DFT results

Calculations on a Li interstitial in monoclinic Cd<sub>2</sub>SeTe<sub>3</sub>Zn<sub>2</sub> (space group C2) with r²SCAN+rVV10 (remark: may include the filling of a band) yield a binding energy of a single interstitial Li atom of -0.16 eV and an intercalation voltage for one added Li atom of -0.16 V.